Calculated properties

- orthorhombic NiSc₂Si₃ (Fmmm, #69): DFT (r2SCAN) theoretical VBM–CBM gap 0.00 eV